At the r2SCAN meta-GGA level, MnNSiTh (#129) shows a total magnetic moment per formula unit of 0.00 μB.

At the DFT (PBE) level, GaGeLi2 (#225) shows a total magnetic moment per formula unit of 0.00 μB.

At the r2SCAN meta-GGA level, O4PtRh (#109) shows a total magnetic moment per formula unit of 0.86 μB.

At the HSE06 hybrid DFT level, CsLaO6Th2 (#164) shows a total magnetic moment per formula unit of 0.00 μB.

At the r2SCAN meta-GGA level, Al3EuGa (#107) shows a total magnetic moment per formula unit of 7.0 μB.

At the r2SCAN+rVV10 level, Ba2Sb (#122) shows a total magnetic moment per formula unit of 0.00 μB.

At the r2SCAN meta-GGA level, TaBe2C2 (P-3m1) shows a total magnetic moment per formula unit of 0.00 μB.

At the r2SCAN+U+rVV10 level, C6H4CuN2O10 (#15) shows a total magnetic moment per formula unit of 1.00 μB.

According to r2SCAN meta-GGA, Cr2S4Zr (#12) has a total magnetic moment per formula unit of 7.20 μB.

According to r2SCAN meta-GGA, MgAg5Zn4 (P21) has a total magnetic moment per formula unit of 0.00 μB.

According to DFT (PBEsol), Hg3Pb (#65) has a total magnetic moment per formula unit of 0.00 μB.

According to r2SCAN meta-GGA, Nb2O9V2Zn2 (#165) has a total magnetic moment per formula unit of 0.00 μB.

According to r2SCAN meta-GGA, CLi7Pr2 (#10) (remark: 4f moments left out) has a total magnetic moment per formula unit of 0.00 μB.

According to r2SCAN+rVV10, BrF2Gd (#166) has a total magnetic moment per formula unit of 7.0 μB.

According to HSE06 hybrid DFT, SrTa2O4 (Pbcm) has a total magnetic moment per formula unit of 0.00 μB.

At the r2SCAN meta-GGA level, RhScSe (#216) shows a total magnetic moment per formula unit of 0.00 μB.

According to DFT (PBEsol), spinel Cr2HgS4 has a total magnetic moment per formula unit of 5.98 μB.

At the r2SCAN+rVV10 level, Cs2TlBiSe3 (P-1) shows a total magnetic moment per formula unit of 0.00 μB.

According to r2SCAN meta-GGA, Cd4Li3Sc (#123) has a total magnetic moment per formula unit of 0.42 μB.

At the r2SCAN meta-GGA level, Li6Al2TiO8 (P-1) shows a total magnetic moment per formula unit of 0.00 μB.

At the r2SCAN+rVV10 level, K6LiCoTa4O12F6 (P-3m1) shows a total magnetic moment per formula unit of 0.00 μB.

At the r2SCAN meta-GGA level, AuRu2Sc3 (#123) shows a total magnetic moment per formula unit of 0.00 μB.

According to r2SCAN+U, CsF3MnO3P (#20) has a total magnetic moment per formula unit of 0.00 μB.

According to r2SCAN meta-GGA, N3NaS6Zr6 (#162) has a total magnetic moment per formula unit of 0.00 μB.

At the r2SCAN+U level, HfMoO6Pa (#163) shows a total magnetic moment per formula unit of 0.00 μB.

At the r2SCAN meta-GGA level, Hf4N5Ti (#166) shows a total magnetic moment per formula unit of 0.00 μB.

According to LDA+U, CrLuO3 (#62) (remark: not the ground state) has a total magnetic moment per formula unit of 3.0 μB.

At the r2SCAN+rVV10 level, C2CsN4Y (#166) shows a total magnetic moment per formula unit of 0.00 μB.

According to DFT (PBE), CrV (#129) has a total magnetic moment per formula unit of 0.00 μB.

At the r2SCAN+rVV10 level, Ba4N2Te (#10) shows a total magnetic moment per formula unit of 0.00 μB.

According to MS1, CoFeNi2 (#123) has a total magnetic moment per formula unit of 5.89 μB.

At the r2SCAN+rVV10 level, C6H8Cl2CuN4 (#2) shows a total magnetic moment per formula unit of 1.00 μB.